GaRu3NiY4 [Cm, monoclinic]; r²SCAN; cell volume: 366.1 Å³; number of formula units Z: 2
NiLiP2O7 [C2, monoclinic]; r²SCAN; unit cell volume (Z = 2): 220.8 Å³; volume per atom: 10.04 Å³
Cu3Pt [Pm-3m, cubic]; r2SCAN+rVV10; unit cell volume: 49.40 Å³; number of formula units Z: 1; volume per atom: 12.35 Å³
GaAlAg2Se4 [I-4, tetragonal]; GGA-PBEsol; volume of the unit cell (16 atoms): 392.4 Å³; volume per atom: 24.53 Å³
In2Au4MgCa [R-3m, rhombohedral]; GGA-PBEsol; cell volume V (hexagonal axes, 24 atoms): 470.2 Å³
HgPbSeTe [P3m1, trigonal]; HSE; unit cell volume: 301.4 Å³; number of atoms in the cell: 8
TmNd6S8 [Fm-3m, cubic]; r²SCAN; volume of the unit cell: 1504 Å³; number of formula units Z: 4
CsSb3O4I2 [P1, triclinic]; r²SCAN; unit cell volume: 271.4 Å³; number of formula units Z: 1; volume per atom: 27.14 Å³
ZrHfC2 [P4/mmm, tetragonal]; r2SCAN+rVV10; cell volume (4 atoms): 50.84 Å³
B1 barium oxide; GGA-PBEsol; cell volume V (Z = 4): 165.4 Å³
WMo3S8 [P-6m2]; r2SCAN+rVV10; volume of the unit cell: 217.0 Å³; number of atoms in the cell: 12; volume per atom: 18.08 Å³
beta-germanium nitride [P6_3/m, hexagonal]; revPBE+D3(BJ); cell volume (Z = 2): 174.7 Å³; volume per atom: 12.48 Å³
Cu4NaRbCl4I2 [Pm, monoclinic]; HSE; unit-cell volume: 329.9 Å³; number of formula units Z: 1; volume per atom: 27.49 Å³
Al3As2Sb [P3m1, trigonal]; SevenNet-l3i5 (machine-learned potential); volume of the unit cell (6 atoms): 155.4 Å³
KSb5S8 [Pc, monoclinic]; vdW-DF3-opt2; volume of the unit cell (56 atoms): 1425 Å³; volume per atom: 25.45 Å³
CdMgSe2 [Pna2_1, orthorhombic]; HSEsol; cell volume V: 429.9 Å³; number of formula units Z: 4